Task: estimate the r2SCAN meta-GGA result for tetragonal As3Ca6O2 in I4/mmm, No. 139.
Answer: average Bader volume of Ca 13.8 Å³, average Bader volume of As 43.2 Å³ and average Bader volume of O 16.7 Å³

Q: What does r2SCAN meta-GGA give for rhombohedral Ag2AuGaY4 in R-3m, No. 166?
A: The average Bader volume of Y is 16.7 Å³, the average Bader volume of Ag is 28.6 Å³, the average Bader volume of Au is 33.1 Å³ and the average Bader volume of Ga is 29.9 Å³.

Q: What does r2SCAN+rVV10 give for Y3Se2 in P-3m1?
A: The average Bader volume of Y is 23.1 Å³ and the average Bader volume of Se is 30.9 Å³.

Q: What does r2SCAN+rVV10 give for trigonal Br6CdLaTl in P-31c, No. 163?
A: The average Bader volume of Tl is 32.9 Å³, the average Bader volume of La is 21.9 Å³, the average Bader volume of Cd is 17.1 Å³ and the average Bader volume of Br is 41.0 Å³.

Task: estimate the r2SCAN meta-GGA result for tetragonal GaHf2Ru3 in P4/mmm, No. 123.
Answer: average Bader volume of Hf 12.4 Å³, average Bader volume of Ru 19.1 Å³ and average Bader volume of Ga 12.3 Å³

Task: estimate the r2SCAN meta-GGA result for monoclinic KB3H8 (potassium octahydrotriborate) in P21/m, No. 11.
Answer: average Bader volume of K 21.3 Å³, average Bader volume of B 4.6 Å³ and average Bader volume of H 10.3 Å³

Task: estimate the r2SCAN meta-GGA result for rhombohedral ordered Ba0.25Sr0.375Ca0.375 in R32, No. 155.
Answer: average Bader volume of Ba 48.5 Å³, average Bader volume of Sr 42.7 Å³ and average Bader volume of Ca 73.2 Å³

Task: estimate the r2SCAN+rVV10 result for triclinic C24H31KN4O16 in P-1, No. 2.
Answer: average Bader volume of K 19.3 Å³, average Bader volume of C 8.4 Å³, average Bader volume of O 15.3 Å³, average Bader volume of N 6.9 Å³ and average Bader volume of H 6.3 Å³

Task: estimate the r2SCAN+rVV10 result for tetragonal AgBaRhSb2 in P4/nmm, No. 129.
Answer: average Bader volume of Ba 25.7 Å³, average Bader volume of Rh 21.8 Å³, average Bader volume of Ag 22.2 Å³ and average Bader volume of Sb 26.6 Å³

Q: What does r2SCAN meta-GGA give for tetragonal CaHfIr2Sc in I-4m2, No. 119?
A: The average Bader volume of Ca is 14.6 Å³, the average Bader volume of Sc is 11.2 Å³, the average Bader volume of Hf is 16.5 Å³ and the average Bader volume of Ir is 33.1 Å³.

Task: estimate the r2SCAN meta-GGA result for tetragonal BaPtSn2Zn in P4/nmm, No. 129.
Answer: average Bader volume of Ba 26.4 Å³, average Bader volume of Pt 27.7 Å³, average Bader volume of Zn 20.0 Å³ and average Bader volume of Sn 25.1 Å³

Q: What does r2SCAN+rVV10 give for tetragonal Ba2Bi4In in I4/mmm, No. 139?
A: The average Bader volume of Ba is 28.8 Å³, the average Bader volume of In is 29.3 Å³ and the average Bader volume of Bi is 41.9 Å³.

Task: estimate the r2SCAN meta-GGA result for V6W3Ru in P21/m.
Answer: average Bader volume of V 10.6 Å³, average Bader volume of W 19.0 Å³ and average Bader volume of Ru 19.0 Å³

Q: What does r2SCAN+rVV10 give for tetragonal Ba2CaTe2 in P4/mbm, No. 127?
A: The average Bader volume of Ba is 30.3 Å³, the average Bader volume of Ca is 32.8 Å³ and the average Bader volume of Te is 48.6 Å³.

Q: What does r2SCAN meta-GGA give for orthorhombic Pt3Y4Zn in Pmm2, No. 25?
A: The average Bader volume of Y is 15.9 Å³, the average Bader volume of Pt is 30.4 Å³ and the average Bader volume of Zn is 24.6 Å³.

Task: estimate the r2SCAN+rVV10 result for monoclinic CoI2La4Pd in P2/m, No. 10.
Answer: average Bader volume of La 25.9 Å³, average Bader volume of Co 26.9 Å³, average Bader volume of Pd 32.9 Å³ and average Bader volume of I 43.7 Å³